Q: What does DFT (PBEsol) give for RbBiOTe (R3m, rhombohedral)?
A: The unit-cell volume (hexagonal axes, Z = 3) is 316.7 Å³.